First-principles data

| compound | space group | method | volume [Å³/atom] |
|---|---|---|---|
| BaSr2Hg3 | P-3m1 | PET-OMAD-S (machine-learned potential) | 31.5 |